Simulation summary

formula  symmetry  functional  result
triclinic PtHg₂I₆  P1̄  optB86b-vdW  conventional cell volume (Z = 1) 329.8 Å³
orthorhombic TiY₂O₅  -  DFT (r2SCAN)  conventional cell volume (Z = 4) 428.5 Å³
orthorhombic PtNi₂Ba₃O₉  Pnma  r2SCAN+U  conventional cell volume (60 atoms) 843.0 Å³
monoclinic Cu₂Pt₂Zr₃Hf₅  Cm  DFT-PBEsol  conventional cell volume 451.4 Å³; number of formula units Z 2
3C-SiC  F-43m  PW91  conventional cell volume 84.35 Å³; number of formula units Z 4; volume per atom 10.54 Å³
Ca2RuIn  R3m  DFT (r2SCAN)  conventional cell volume (hexagonal axes, 240 atoms) 6391 Å³; volume per atom 26.63 Å³
wurtsalt ZrZnN₂  -  hybrid DFT (HSE06)  conventional cell volume 49.00 Å³; number of atoms in the cell 4
monoclinic AlGa₃As₃Sb  Cm  DFT (r2SCAN)  conventional cell volume 388.7 Å³; number of formula units Z 2
orthorhombic Co₄VTiTa₆  Amm2  DFT (r2SCAN)  conventional cell volume (Z = 2) 356.6 Å³
HfAgGa  P-6m2  DFT-PBEsol  conventional cell volume (Z = 1) 52.38 Å³
rhombohedral Au₃K₃As₂  R3̄m  hybrid DFT (HSE06)  conventional cell volume (hexagonal axes) 683.5 Å³; number of formula units Z 3
CoSnF6  R-3  DFT-PBEsol  conventional cell volume (hexagonal axes, 24 atoms) 326.3 Å³
tetragonal Sc₃CuAs₂Te₂  P4̄m2  DFT-PBEsol  conventional cell volume (8 atoms) 227.1 Å³
Mn4Pd8MgGaBi2  C2/m  hybrid DFT (HSE06)  conventional cell volume (Z = 2) 534.7 Å³; volume per atom 16.71 Å³
tetragonal Pt₂YMg₂  I4/mmm  hybrid DFT (HSE06)  conventional cell volume (10 atoms) 198.8 Å³; volume per atom 19.88 Å³
rhombohedral ScLuB₂O₆  R3̄  hybrid DFT (HSE06)  conventional cell volume (hexagonal axes, Z = 3) 320.1 Å³
NbAgIn2  P4/mmm  r2SCAN+SOC  conventional cell volume 77.33 Å³; number of formula units Z 1
B2 MgY  Pm3̄m  RPBE  conventional cell volume 56.96 Å³; number of formula units Z 1
monoclinic Ga₆InAs₄Sb₃  Cm  DFT (r2SCAN)  conventional cell volume 729.0 Å³; number of formula units Z 2
Ir3Co  I4/mmm  MACE-MPA-0 (machine-learned potential)  conventional cell volume (8 atoms) 109.3 Å³
cubic Rb  Im3̄m  PET-OMat-S (machine-learned potential)  conventional cell volume 180.5 Å³; number of atoms in the cell 2
monoclinic GaNi₃Mn₂  C2/m  OFR2  conventional cell volume (12 atoms) 138.6 Å³
trigonal TiWC₂  P31m  r2SCAN+SOC  conventional cell volume 134.9 Å³; number of atoms in the cell 12; volume per atom 11.24 Å³
Au2In  Fd-3m  TPSS  conventional cell volume 487.2 Å³; number of atoms in the cell 24; volume per atom 20.30 Å³